Calculated properties

## RbGeH in P21/m
r2SCAN+rVV10 results
thermoelastic relaxation strength ΔTE (r²SCAN, T = 300 K): 25.97 parts per thousand

## orthorhombic CaMg₁₄NiO₁₆ in No. 47
DFT-r2SCAN results
TMF: 247 K
TCW: -231 K
energy width of the spin-wave spectrum: 68 meV
spin-wave velocity along the fastest direction: 44 km/s

## tetragonal Fe₄Pt₅Ni in No. 123, at 1.5 gigapascals
DFT-PBEsol results
magnetization M: 1.4 μB per atom

## triclinic K₂ScHBr₆ in No. 2
r2SCAN+rVV10 results
energy above hull (E_hull): 42 meV atom⁻¹
cohesion energy: 3.33 eV/atom
density: 3.32 g/cm3

## orthorhombic Be₃ZnPo₄ in No. 31
HSE06+D3 results
magnetization M: 0.0 μB per atom

## Mo3Ga on Si(111)
r2SCAN with HSE06 band edges results
remark: this method failed its lab check
electron injection barrier: 0.39 eV
hole injection barrier: 0.73 eV

## tetragonal TiCrPd₁₄ in No. 123
DFT-r2SCAN results
magnetization M: 0.0 μB per atom

## tetragonal LaTiAu₂Ga in No. 119
HISS results
compression modulus: 103 GPa